DFT results

Calculations on monoclinic GaAlFe₄B₄ [C2/m] with HSE06 yield a unit cell volume of 183.1 Å³ and a number of atoms in the cell of 20.